{"compound": "Mg3CdSe4", "space_group": "P-43m, No. 215", "system": "valence-band holes", "method": "HSE06 with spin–orbit coupling", "Seebeck coefficient at 900 K (doping 1e+18 per cm³) [μV/K]": 745, "Seebeck coefficient at 900 K (doping 1e+19 per cm³) [μV/K]": 547, "Seebeck coefficient at 900 K (doping 1e+20 per cm³) [μV/K]": 351, "Seebeck coefficient at 900 K (doping 1e+21 per cm³) [μV/K]": 173}
{"compound": "B1 ScAs", "system": "mobile electrons", "method": "HSE06 with spin–orbit coupling", "Seebeck coefficient at 900 K (doping 1e+18 per cm³) [μV/K]": -15, "Seebeck coefficient at 900 K (doping 1e+19 per cm³) [μV/K]": -15, "Seebeck coefficient at 900 K (doping 1e+20 per cm³) [μV/K]": -16, "Seebeck coefficient at 900 K (doping 1e+21 per cm³) [μV/K]": -24}